Computed values

At the r2SCAN level, Y<sub>2</sub>Zn<sub>3</sub>Ga (Pmm2) shows a formation energy from the elements of -0.54 eV atom⁻¹.
According to r²SCAN+D3(BJ), HfTiSe<sub>2</sub>Te<sub>2</sub> (P3m1) has a density of states within about 0.2 eV of the Fermi energy of 0.277 states/eV per atom.
According to GW (G₀W₀@r²SCAN), Ca<sub>2</sub>Co<sub>3</sub>O<sub>8</sub> (P-1) has a calculated band-gap energy of 1.28 eV.
According to r2SCAN, BiO<sub>2</sub> (I4/m) has a L* of 43, a redness (a*) of -4, a b* value of 1 and a CIE 1976 a,b chroma of 4.